Ca2La8Cr5Ti5O30 (space group P-1) / r2SCAN+U / volume of the unit cell (50 atoms) 595.0 Å³
Al3In2GaSe6 (space group Cm) / PET-OMAD-S+D3(BJ) (machine-learned potential) / cell volume 586.3 Å³ / number of formula units Z 2 / volume per atom 24.43 Å³
ScAl3C3 (space group P6_3/mmc) / PET-OMAD-S (machine-learned potential) / cell volume (Z = 2) 161.1 Å³
KNS3 (space group R3m) / r2SCAN+SOC / volume of the unit cell (hexagonal axes, 15 atoms) 362.9 Å³ / volume per atom 24.20 Å³
TiNbPb2As2 (space group P4mm) / HSEsol / volume of the unit cell 122.6 Å³ / number of atoms in the cell 6
Ga7As5Sb2 (space group R3m) / r2SCAN / volume of the unit cell (hexagonal axes, 42 atoms) 1028 Å³
La3Pt3As2P (space group P-3m1) / r2SCAN / volume of the conventional unit cell (Z = 2) 398.2 Å³
ordered CdSiSb1.5As0.5 (space group C2) / r2SCAN / cell volume 459.1 Å³ / number of atoms in the cell 16
NaAu2Ag2P4 (space group P-3m1) / PET-OMat-S (machine-learned potential) / cell volume (Z = 1) 194.2 Å³ / volume per atom 21.58 Å³
NaMgPd2Sb2 (space group P-4m2) / r2SCAN / unit cell volume 128.5 Å³ / number of formula units Z 1
Ge (space group I4/mmm) / PBE / cell volume (8 atoms) 204.7 Å³
NaLaB8 (space group Cmmm) / PBE / cell volume (Z = 4) 430.4 Å³
In2NbMoS4 (space group Pmm2) / vdW-DF3-opt2 / unit cell volume (Z = 1) 164.2 Å³
CoNiZn2 (space group P4/mmm) / r2SCAN / unit cell volume 45.74 Å³ / number of formula units Z 1 / volume per atom 11.43 Å³
CsY2F7 (space group Cmmm) / r2SCAN / unit-cell volume 353.9 Å³ / number of atoms in the cell 20 / volume per atom 17.70 Å³
cubic perovskite AgNbO3 / r2SCAN / volume of the unit cell 63.79 Å³ / number of formula units Z 1